vdW-DF-cx predicts that BSe (P63/mmc) has a magnetic moment of 0.00 μB/formula unit.

DFT (r2SCAN) predicts that AsNa7Te2 (I4/mmm) has a magnetic moment per formula unit of 0.00 μB.

r2SCAN+rVV10 gives NOF3 (Pa-3) a total magnetic moment per formula unit of 0.00 μB.

DFT (r2SCAN) gives CeSi3 (Pm-3m) a magnetic moment of 0.00 μB/formula unit.

r2SCAN+U+rVV10 gives O5Sn2V (Pc) a total spin moment of 0.00 μB/formula unit.

DFT (r2SCAN) gives Ga5LuNd2O12 (I4_122) (remark: 4f moments left out) a total spin moment per formula unit of 0.00 μB.

r2SCAN+rVV10 predicts that Mn(NH3)2Cl2 (C2/m) has a net magnetic moment per f.u. of 0.00 μ_B.

RPBE predicts that lacunar spinel AlS8V4 (F-43m) has a total spin moment of 5.00 μB/formula unit.

DFT (r2SCAN) predicts that Pd5Si3 (Pbam) has a magnetic moment of 0.00 μB per formula unit.

AM05 gives Co6NiPt2Ti3 (C2/m) (remark: another spin order may be lower) a magnetic moment per formula unit of 5.43 μB.

DFT (r2SCAN) predicts that Gd2O5Ti (P2_1/c) has a net magnetic moment per f.u. of 0.00 μ_B.

r2SCAN+SOC gives Ta2CrFe (P4/mmm) (remark: other calculations of this phase find no net moment) a total magnetic moment per formula unit of 1.00 μB.